Simulation summary

Formula	Symmetry	System	Functional	Result
orthorhombic Rh₂ZnB	No. 63	(110)-oriented surface, 13.9 Å thick film	GGA-PBEsol	electronic density of states near the Fermi level (within about 0.2 eV) 0.391 states/eV per atom
tetragonal UPt₂Si₂	No. 139	-	HSE	total magnetic moment per atom 0.1 Bohr magnetons per atom
cubic PdPtGe	No. 216	-	LDA	cell volume per atom 16 Å³/atom
Ti8AlC4	I4/m	-	r²SCAN	cell volume per atom 13 Å³/atom
tetragonal Rh₅CuGa₄	No. 123	-	r²SCAN	color coordinate L* 76; colour parameter a* 2; CIE b* 0.00; CIELAB chroma 2
orthorhombic Sr₃CaMg₃	No. 65	-	r²SCAN	color coordinate L* 80; colour parameter a* 5; CIE b* 5; CIELAB chroma 7
tetragonal KAg₂AsO₄	No. 121	-	r²SCAN	electron DOS effective mass 0.33 m_e; effective density of states at the conduction band edge at 300 K 4.8e+18 cm⁻³; energy distance from the lowest conduction band to the next 4.53 eV; effective mass of holes 1.2 m_e; m*_DOS,h 1.3 m_e; effective density of states at the valence band edge at 300 K 3.6e+19 cm⁻³
tetragonal Ti₄TaC₄	No. 87	-	r²SCAN	DOS at E_F with SOC 0.43 per eV per atom; cohesive energy with SOC 7.18 eV atom⁻¹
cubic PdIn₆Ga₂O₈	No. 225	electrons as charge carriers	HSE06+SOC	Seebeck coefficient (1e+18 cm⁻³ doping, 300 K) -291 μV/K; Seebeck coefficient (1e+19 cm⁻³ doping, 300 K) -119 μV/K; Seebeck coefficient (1e+20 cm⁻³ doping, 300 K) -32 μV/K
monoclinic CuMg₄Ni₃O₈	No. 12	-	r2SCAN+U	elastic shear modulus 106 GPa; Young's modulus of elasticity 267 GPa
Cd3Hg2Se5	I-4m2	-	HSE12	cell volume per atom 29 Å³/atom
2H-CrS₂	-	-	r2SCAN+rVV10	m_e* in the ab plane 3.4 m_e; electron effective mass along the c axis 10 m_e